Calculated properties

r2SCAN meta-GGA run on B1 Ge2 Ir3 Sc3 (P-62m) finished: NN Ir–B separation = 2.36 Å, NN Sc–B separation = 2.60 Å, NN Ir–Ge separation = 2.62 Å
r²SCAN+rVV10 with HSE06 band edges run on boron suboxide (10-11) [R-3m] covered by Ba2TiSi2O8(100) [P4bm] finished: band offset VBM(Ba2TiSi2O8) − VBM(B6O) = -2.89 eV, band offset CBM(Ba2TiSi2O8) − CBM(B6O) = 0.171 eV
DFT-LDA run on C4 Cr2 Mo1 Si1 (P3m1), in the Ti2SiMoC4 lattice finished: near-Fermi-level density of states (DOS, window half-width ≈ 0.2 eV) = 0.523 states/eV per atom, spin polarization near E_F = 57.01 %, maximum atom-resolved spin moment = 2.272 μ_B
r²SCAN+U+rVV10 run on caledonite Pb5Cu2(CO3)(SO4)3(OH)6 finished: number of electrons in occupied 1s states per H atom = 0.3, centroid of the occupied H 1s PDOS (E_VBM = 0) = -6.27 eV, number of electrons in occupied 2p states per C atom = 1.4, centroid of the occupied C 2p PDOS (E_VBM = 0) = -5.87 eV, number of electrons in occupied 3p states per S atom = 1.2, centroid of the occupied S 3p PDOS (E_VBM = 0) = -6.64 eV
r2SCAN meta-GGA run on Ag5 Sr2 Zn5 (Pmmm) finished: interband imaginary permittivity ε″ at 3 eV = 4.6, interband imaginary permittivity ε″ at 5 eV = 4.9
r2SCAN meta-GGA run on Mo8 Na1 Ni7 O32 (P1) finished: formation energy per atom = -1.84 eV/atom
HSE06 hybrid DFT run on Ge1 Hf1 O6 Zn2 (P2_1/c) finished: calculated E_g = 4.37 eV
r²SCAN+rVV10 run on Se1 Sn1 Te1 (C2/m), at a temperature of 300 K finished: median phonon MFP for thermal transport = 20 nm, median v_g of heat-carrying phonons = 1.9 km s⁻¹, median phonon scattering time for heat-carrying modes = 9.1 ps
r²SCAN with HSE06 band edges run on Al5 As3 S3 (Pmm2), substitutional N on the S site, 2h position, fractional coordinates 0.5, 0.34, 0.27, optimal growth conditions for forming this defect (remark: further charges may be stable) finished: defect formation energy with E_F halfway between the VBM and CBM = 1.67 eV
r²SCAN+U run on Ca7 Mn6 O24 Sr1 Ti2 (Amm2) finished: absolute value of the nuclear quadrupole coupling constant of titanium = 19.2 MHz, highest ν_NQR(Ti) = 4.11 MHz
r2SCAN meta-GGA run on Nb5 Ta6 Ti1 (Immm) finished: Ti 3d PDOS at E_F (states/eV/Ti atom) = 1.47, Ta 5d PDOS at E_F (states/eV/Ta atom) = 1.10, Nb 4d PDOS at E_F (states/eV/Nb atom) = 1.09
r2SCAN meta-GGA run on Bi3 Pd12 Pt1 (P4/mmm) finished: mean ε2 over 800–2500 nm (interband only, no Drude term) = 66
r²SCAN+rVV10 run on La1 O4 Sb1 (P2_1/c) finished: density ρ = 6.60 g/cm^3, E_compound − E_competing phases = -45 meV per atom, cohesive energy = 5.72 eV/atom
r2SCAN meta-GGA run on C4 Ge1 Mn16 (C2/m) finished: electronic DOS at the Fermi energy = 0.40 per eV per atom
r²SCAN+U run on F8 Li2 Mn3 (P-1) finished: m_e* (DOS) = 0.36 mₑ, N_C (300 K) = 5.5e+18 per cm³, splitting between the lowest CB and the next like-spin CB = 1.78 eV, exchange splitting between the conduction band minima of the two spin channels = 0.37 eV, effective mass of holes = 17 mₑ, hole DOS effective mass = 8.8 mₑ
r2SCAN meta-GGA run on Hf1 Ir2 Zr1 (Cmcm) finished: small-sphere absorption in water over the 400–700 nm range = 12 μm²/μm³, small-sphere absorption in water over the 700–1350 nm range = 4.1 μm²/μm³
r2SCAN meta-GGA run on Co1 Nb1 Sn1 (F-43m), (110) face, NSP calculation finished: surface energy = 2.29 J/m²
HSE06 hybrid DFT run on Cu2HgSiSe3S (Pmn2_1), chemically disordered alloy finished: calculated E_g = 1.19 eV
r2SCAN meta-GGA run on Hf1 In4 Zr5 (P4/mmm) finished: number of electrons in occupied 5d states per Hf atom = 2.9, barycentre of the filled part of the Hf 5d band referenced to the Fermi energy = -1.49 eV, number of electrons in occupied 4d states per Zr atom = 3.1, barycentre of the filled part of the Zr 4d band referenced to the Fermi energy = -1.52 eV, number of electrons in occupied 5s states per In atom = 1.1, barycentre of the filled part of the In 5s band referenced to the Fermi energy = -6.13 eV
r2SCAN meta-GGA run on Ca3 O6 Ru1 (R-3), (11-20) face, terminated by half a plane of O over 2 Ca, 2 O and Ca finished: work function = 4.23 eV
r²SCAN+rVV10 run on Ni(111) on TiO2(110) (brookite structure) (remark: this method failed a lab check: a work of adhesion's change between two substrates) finished: ideal work of separation = 1.13 J/m², min(W_sep, 2γ_metal) = 1.13 J/m², contact angle θ = 123 deg [experiment: Ni on TiO2: work of adhesion 1.76 J/m² (liquid metal, sessile drop)]
r2SCAN meta-GGA run on Ca3 Ge1 O1 (Pnma), neutral O monovacancy, O-rich chemical potentials finished: unrelaxed formation energy E_f = 7.40 eV, net moment change = 0.0 μ_B
r2SCAN meta-GGA run on LiPdGeO4 (Imma) finished: electron effective mass along c = 0.83 mₑ, m_e* along b = 0.87 mₑ, electron effective mass along a = 1.2 mₑ
r²SCAN + spin-orbit coupling run on Co4 Ti1 Y1 (F-43m) finished: local orbital moment on Y for spin quantisation along the a axis = -0.009 μ_B, local orbital moment on Ti for spin quantisation along the a axis = -0.032 μ_B, local orbital moment on Co for spin quantisation along the a axis = 0.075 μ_B